formula  symmetry  theory  result
trigonal Sn6PdPt2  P-3m1, No. 164  PET-OMat-S (machine-learned potential)  conventional cell volume (Z = 1) 210.8 Å³; volume per atom 23.43 Å³
tetragonal GaIr2Hf  I4/mmm, No. 139  HSE12s  conventional cell volume 123.7 Å³; number of atoms in the cell 8; volume per atom 15.46 Å³
VSBr  Pmmn  r2SCAN+rVV10  conventional cell volume (6 atoms) 133.6 Å³
rhombohedral ordered Hg0.6Zn0.4S  R3m, No. 160  optPBE-vdW  conventional cell volume (hexagonal axes) 734.3 Å³; number of atoms in the cell 30; volume per atom 24.48 Å³
cubic SBr3  Pm-3m, No. 221  r2SCAN+D4  conventional cell volume (Z = 1) 129.3 Å³
Zr5ZnSn3  P63/mcm  r2SCAN  conventional cell volume (18 atoms) 383.8 Å³
monoclinic FeLa2S4  P2/c, No. 13  r2SCAN+rVV10  conventional cell volume (Z = 4) 677.0 Å³
inverse Heusler Mn2RhGa  F-43m  r2SCAN  conventional cell volume 222.4 Å³; number of formula units Z 4
hexagonal AuLiTe  P6_3mc, No. 186  mBEEF  conventional cell volume (Z = 2) 129.0 Å³; volume per atom 21.49 Å³
orthorhombic Y3Te5  Pmmm, No. 47  r2SCAN+rVV10  conventional cell volume 245.4 Å³; number of formula units Z 1; volume per atom 30.67 Å³
orthorhombic CrVO4  Cmcm  PET-OMat-S (machine-learned potential)  conventional cell volume 294.1 Å³; number of formula units Z 4; volume per atom 12.25 Å³
tetragonal CoIrCaSi2  I-4m2, No. 119  optPBE-vdW  conventional cell volume 162.2 Å³; number of atoms in the cell 10; volume per atom 16.22 Å³
Ba2BiNbO6  C2/m  r2SCAN+D3(BJ)-ATM  conventional cell volume (Z = 2) 313.2 Å³
triclinic Zr6MnY17O36  P1, No. 1  r2SCAN  conventional cell volume (Z = 1) 859.8 Å³
PdRh2  P-3m1  PBEsol  conventional cell volume (3 atoms) 41.54 Å³
orthorhombic FeCuCl4  Cmcm, No. 63  r2SCAN+rVV10  conventional cell volume 492.2 Å³; number of formula units Z 4
orthorhombic AlIn2Sb3  Imm2, No. 44  r2SCAN  conventional cell volume 397.5 Å³; number of formula units Z 2; volume per atom 33.12 Å³
K2NiTe  Cmcm  r2SCAN+rVV10  conventional cell volume 472.2 Å³; number of atoms in the cell 16
hcp Al  P63/mmc  TPSS  conventional cell volume 32.49 Å³; number of atoms in the cell 2
FeRuCoNi  Fmmm  PBEsol  conventional cell volume (Z = 8) 358.9 Å³
monoclinic Cu2MgSiSe3Te  Cm, No. 8  PBEsol  conventional cell volume 367.5 Å³; number of formula units Z 2
monoclinic CSi7  Cm, No. 8  Tersoff (force field)  conventional cell volume 272.9 Å³; number of atoms in the cell 16
Tl2La2SnTe5  Cm  r2SCAN+rVV10  conventional cell volume 722.8 Å³; number of formula units Z 2; volume per atom 36.14 Å³
trigonal ordered Mg0.5Cd0.5Se  P3m1, No. 156  PBEsol  conventional cell volume (4 atoms) 108.8 Å³
Cs2CuCl4  Pnma  r2SCAN+rVV10, at 300 K with vibrations  conventional cell volume (Z = 4) 919.0 Å³; volume per atom 32.82 Å³
NbV3Rh4In2  Amm2  HISS  conventional cell volume 300.1 Å³; number of formula units Z 2; volume per atom 15.01 Å³
tetragonal TaGeSi  I4mm, No. 107  HISS  conventional cell volume (Z = 2) 90.32 Å³
fcc iridium  Fm-3m, No. 225  r2SCAN+rVV10  conventional cell volume (4 atoms) 56.32 Å³
tetragonal Cu6WTa  P4/mmm, No. 123  PET-OMat-S (machine-learned potential)  conventional cell volume 108.5 Å³; number of atoms in the cell 8
Cs2CdGeCl6  Fm-3m  r2SCAN+rVV10  conventional cell volume (Z = 4) 1148 Å³
Sr2Ga2Bi  Cmmm  HSEsol+SOC  conventional cell volume 286.3 Å³; number of atoms in the cell 10
Na3As-type sodium phosphide  -  PET-OMat-S (machine-learned potential)  conventional cell volume (8 atoms) 189.1 Å³